When a cubic GaAs(110)/cubic AlP(110) stack is calculated with HSE06, the valence band discontinuity ΔE_v (positive if higher in GaAs) is 1.09 eV. When P63/m LaBr3(10-11) on Fm-3m MgO(100) is calculated with r2SCAN+rVV10 with HSE06 band edges, the valence band discontinuity ΔE_v (positive if higher in LaBr3) is -1.33 eV and the conduction band discontinuity ΔE_c (positive if higher in LaBr3) is -3.62 eV. We ran r2SCAN+rVV10 with HSE06 band edges on a hexagonal MoTe2(0001)/chalcopyrite AgAlTe2(101) stack and found that its valence band discontinuity ΔE_v (positive if higher in MoTe2) is 0.22 eV and its conduction band discontinuity ΔE_c (positive if higher in MoTe2) is -0.54 eV. When an orthorhombic HfGeTe4(010)/cubic ZnSe(110) stack is calculated with r2SCAN+rVV10 with HSE06 band edges, the valence band discontinuity ΔE_v (positive if higher in HfGeTe4) is 0.970 eV and the conduction band discontinuity ΔE_c (positive if higher in HfGeTe4) is -0.720 eV.